Simulation summary

According to r2SCAN+rVV10, (C6H4S4)(C6O2I4) (No. 2) has a cell volume of 434.5 Å³ and a number of atoms in the cell of 26. According to r2SCAN+D3(BJ), BaIBr (No. 62) has a cell volume of 445.8 Å³, a number of atoms in the cell of 12 and a volume per atom of 37.15 Å³. According to r2SCAN+rVV10, LiHgSI (Pmma) has a cell volume of 451.4 Å³ and a number of formula units Z of 4. At the DFT (r2SCAN) level, ordered Sn0.125Ge0.875P2 (No. 6) shows a cell volume (24 atoms) of 554.9 Å³ and a volume per atom of 23.12 Å³. At the DFT (r2SCAN) level, K3RbBeP2 (R3m) shows a cell volume (hexagonal axes, 21 atoms) of 696.8 Å³. According to DFT-PBE, PtHfSi (No. 62) has a cell volume of 196.0 Å³ and a number of atoms in the cell of 12. According to DFT (r2SCAN), SrMg3Si (P4/nmm) has a cell volume (10 atoms) of 247.2 Å³ and a volume per atom of 24.72 Å³. At the DFT (r2SCAN) level, Ga2MgBa2As4 (No. 12) shows a cell volume of 464.6 Å³ and a number of formula units Z of 2. At the DFT-PBEsol level, KO3Br (No. 160) shows a cell volume (hexagonal axes, Z = 3) of 251.6 Å³. At the hybrid DFT (HSE06) level, SnPt2HfCa (No. 119) shows a cell volume (Z = 2) of 219.6 Å³. According to PET-OMAD-S (machine-learned potential), SnCuP2 (No. 122) has a cell volume of 331.4 Å³, a number of formula units Z of 4 and a volume per atom of 20.72 Å³. At the DFT-PBEsol level, ZnIn2Hf (No. 119) shows a cell volume (Z = 2) of 159.2 Å³ and a volume per atom of 19.91 Å³.